First-principles data

Crystal, Space group, Case, Method, Remark, Result, measured
ScRhSi2, Pnma, -, r2SCAN meta-GGA, "metallic, and in good metals electrons carry most of the heat", "electronic thermal conductivity LσT at 300 K (Wiedemann–Franz) 18 W/m·K; K/μ 1.60; v_l 6.99 km s⁻¹; speed of sound (transverse waves) 4.08 km s⁻¹; average acoustic velocity 4.52 km s⁻¹; Debye temperature (Θ_D) 545 K; κ_L,min 1.4 W/m·K", -
C₁₀H₈Cl₂N₂OPb, C2, -, r²SCAN+rVV10, -, avg. Bader charge (N) -1.03 e; avg. Bader charge (H) 0.11 e; avg. Bader charge (Pb) 1.35 e; avg. Bader charge (C) 0.19 e; avg. Bader charge (O) -0.67 e; avg. Bader charge (Cl) -0.71 e, -
LaAgOS, Pcca, -, HSE06 hybrid DFT, -, calculated direct band gap 3.44 eV; calculated fundamental gap including spin–orbit effects 3.37 eV, -
Ba₃CaP₂Cl₂, Cm, -, diffusion Monte Carlo on cohesion (with LDA's fixed nodes), -, DMC cohesive energy 4.08 eV atom⁻¹, -
Pr₂O₂Se, P-3m1, -, r2SCAN meta-GGA, 4f levels left out, energy above the convex hull 0.0 meV atom⁻¹; volumetric mass density 6.47 g/cm3, density = 6.65 g/cm³ (hexagonal)
Pm-3m NdZn(110) on P-421c Pd4S(100), -, -, r²SCAN+rVV10, -, interfacial work of separation 3.75 J/m²; shortest nearest-neighbour distance across the interface 2.38 Å; work function difference (NdZn minus Pd₄S) -1.50 eV, -
BaTa₂O₆ (barium tantalum oxide), P-31m, holes in the valence band, r²SCAN + SOC, -, maximum S²σ/τ at 300 K for abs(S) ≥ 100 μV/K 4.4 ×10¹⁰ W/(m K² s), -
CuAl5Te8, C2, -, r²SCAN+rVV10, -, calculated electronic band gap 1.17 eV, -
K2TiTeO6, Fm-3m, -, LDA+U, -, lowest zone-centre optic mode frequency (negative when imaginary) 141.9 cm⁻¹; mean clamped-ion dielectric constant 5.098; isotropically averaged refractive index n(λ → ∞) 2.258; optical anisotropy Δn (n_e − n_o) 0.000, -
Sc₂GeSe₄, Fd-3m, Ga_Ge center, r²SCAN+rVV10 with HSE06 band edges, -, unpaired-electron count n_unp at a net charge of +1 0.00; unpaired-electron count n_unp at a net charge of 0 1, -
MnV₂Se₂S₂, C2/m, -, r2SCAN meta-GGA, -, elastic tensor component C44 52.4 GPa; elastic tensor component C55 45.4 GPa; elastic tensor component C66 23.7 GPa; elastic tensor component C15 -10.9 GPa; elastic tensor component C25 1.7 GPa; elastic tensor component C35 -5.8 GPa, -
TiSi₂(010) (Cmcm) on cubic ZrN(100), -, -, r²SCAN+rVV10, -, shortest nearest-neighbour distance across the interface 2.83 Å, -